First-principles data

* Nb5FeRu10B4 [#83]: r²SCAN energy above hull 0.0 meV/atom, cohesive energy 6.71 eV/atom, states at Fermi level 0.31 per eV per atom, unenhanced Sommerfeld coefficient 14.8 mJ/(mol K²), density 10.06 g/cm³
* MgZrAu2 [#123]: r²SCAN energy above hull 50 meV/atom, cohesive energy 4.16 eV/atom, states at Fermi level 0.48 per eV per atom, unenhanced Sommerfeld coefficient 4.48 mJ/(mol K²), density 11.35 g/cm³, formation energy with spin-orbit coupling -0.616 eV/atom
* BaSr3Ni [#107]: r²SCAN+rVV10 energy above hull 55 meV/atom, cohesive energy 2.56 eV/atom, states at Fermi level 0.65 per eV per atom, unenhanced Sommerfeld coefficient 7.65 mJ/(mol K²), density 3.38 g/cm³
* CaMg2PtAl3Ge2 [#38]: r²SCAN energy above hull 39 meV/atom, cohesive energy 3.91 eV/atom, states at Fermi level 0.24 per eV per atom, unenhanced Sommerfeld coefficient 5.13 mJ/(mol K²), density 5.13 g/cm³, formation energy with spin-orbit coupling -0.609 eV/atom
* Au4InSb3 [#65]: r²SCAN energy above hull 41 meV/atom, cohesive energy 3.03 eV/atom, states at Fermi level 0.41 per eV per atom, unenhanced Sommerfeld coefficient 7.84 mJ/(mol K²), density 11.42 g/cm³, formation energy with spin-orbit coupling -0.064 eV/atom
* Ti2Co4Al3 [P-3m1]: r²SCAN energy above hull 76 meV/atom, cohesive energy 4.84 eV/atom, states at Fermi level 0.46 per eV per atom, unenhanced Sommerfeld coefficient 9.81 mJ/(mol K²), density 5.95 g/cm³
* Sc3Zn8 [#71]: r²SCAN energy above hull 20 meV/atom, cohesive energy 2.52 eV/atom, states at Fermi level 0.48 per eV per atom, unenhanced Sommerfeld coefficient 12.3 mJ/(mol K²), density 6.00 g/cm³
* Y5In2Ge2 [#64]: r²SCAN energy above hull 78 meV/atom, cohesive energy 4.44 eV/atom, states at Fermi level 0.66 per eV per atom, unenhanced Sommerfeld coefficient 13.95 mJ/(mol K²), density 5.67 g/cm³